According to r2SCAN+rVV10, C18H30CoN8O10 [P-1, no. 2] has a C24 of -5.1 GPa, a C25 of 1.4 GPa, a C26 of 2.3 GPa, a C34 of -1.1 GPa, a C35 of -2.8 GPa and a C36 of 1.4 GPa.
According to r2SCAN+U, Ba2NdCu2NbO8 [P4/mmm, no. 123] has a magnitude of the Cu quadrupole coupling constant of 67.8 MHz, a maximum copper nuclear quadrupole resonance (NQR) frequency of 33.9 MHz, a principal EFG component Vzz at the Nb site of -7.53 ×10²¹ V/m², a Nb quadrupolar asymmetry parameter ηQ of 0.00, a magnitude of the Nb quadrupole coupling constant of 58.3 MHz and a maximum niobium nuclear quadrupole resonance (NQR) frequency of 9.71 MHz.
According to DFT (r2SCAN), Sr3Cu4Zn4 [Immm] has a B0 of 53 GPa.
According to r2SCAN+rVV10 with HSE06 band edges, R-3m Bi(01-12) on Cmc21 Zn2PN3(100) (remark: this method failed a lab check: a barrier's change between two metals on one substrate) has a ΦBn of 2.33 eV and a ΦBp of 1.88 eV.
According to DFT (r2SCAN), SrZn5 [P6/mmm, no. 191] has a B0 of 65 GPa.
According to DFT (r2SCAN), KVSe2 [R-3m] has a saturation magnetisation μ_0M_s of 0.24 T.
At the DFT (r2SCAN) level, V 2p core electrons in D022 VNi3 [I4/mmm, no. 139] (reference: vanadium, in space group 229) shows a binding energy relative to the Fermi level of 513.26 eV, a binding energy shift ΔEB of 1.16 eV, a core-level shift in the initial-state approximation of 1.24 eV and a core-level shift due to final-state effects of -0.09 eV.
According to DFT (r2SCAN), LuY7O12 [I212121] has a maximum polar LO phonon wavenumber of 622 cm^-1.
At the DFT (r2SCAN) level, La2Ti2SiO9 [C2/m, no. 12] shows a nearest-neighbour bond length d(Si–O) of 1.59 Å, a nearest-neighbour bond length d(Ti–O) of 1.88 Å and a nearest-neighbour bond length d(La–O) of 2.27 Å.
According to DFT (PBEsol), Rb2NaRhH6 [P-3m1] has a polycrystalline shear modulus in the Voigt-Reuss-Hill approximation of 8.53 GPa, a VRH-averaged elastic modulus E of 21.00 GPa, an elastic constant C11 of 29.06 GPa, an elastic constant C12 of 8.94 GPa, an elastic constant C13 of -1.15 GPa and an elastic constant C33 of 46.18 GPa.
According to DFT (r2SCAN), LiCaSb [Pnma] has an electron DOS effective mass of 1.0 m0, a conduction band effective density of states Nc at room temperature of 2.7e+19 per cm³, an energy of the next conduction band above the lowest one of 0.00 eV, a hole effective mass mh* of 0.31 m0, a hole density-of-states effective mass of 0.37 m0 and a NV (300 K) of 5.5e+18 per cm³.
At the DFT (r2SCAN) level, ZnScNb2N5 [P3m1, no. 156] shows a magnetization M of 0.01 Bohr magnetons per atom.
At the DFT (r2SCAN) level, MnIrO4 [Cmmm, no. 65] shows a density ρ of 8.56 g cm⁻³, an energy relative to competing phases of 35 meV/atom, a cohesive energy per atom of 5.06 eV atom⁻¹ and an electronic density of states at the Fermi level N(EF) of 0.26 per eV per atom.
According to DFT (r2SCAN), Ga2GeO4 [Ama2, no. 40] (at 600 K) has a lattice thermal conductivity of 2.1 W/mK, an isotopically pure lattice thermal conductivity of 2.1 W/mK, a κ_lat (grain size 100 nm) of 1.7 W/mK, a phonon thermal diffusivity Dph of 0.80 mm²/s, an isochoric heat capacity per unit volume of 2.60 MJ/(m³ K) and a mode-heat-capacity-weighted average anharmonic linewidth as a percentage of frequency of 6.5.
According to DFT (r2SCAN), HfB2O5 [P21/c, no. 14] (at 600 K) has a median phonon MFP for thermal transport of 44 nm, a median speed of heat-carrying phonons of 4.1 km/s and a median phonon lifetime (heat-carrying modes) of 11 ps.
According to hybrid DFT (HSE06), CeZrV2O6 [R3] has a magnitude of the largest V magnetic moment within atomic spheres of 2.15 μB and a magnitude of the largest Ce magnetic moment within atomic spheres of 0.94 μB.